Cu5SbSiS7 [P1, no. 1]
functional: the study of doping limits (r2SCAN, against HSE06's band edges)
p-type pinning energy relative to the VBM: 0.01 eV
n-type dopability limit below the conduction-band minimum (CBM): 0.24 eV

HgCa15O16 [Im-3m, no. 229]
functional: the study of doping limits (r2SCAN, against HSE06's band edges)
p-type pinning energy relative to the VBM: 0.00 eV
n-type dopability limit below the conduction-band minimum (CBM): 1.31 eV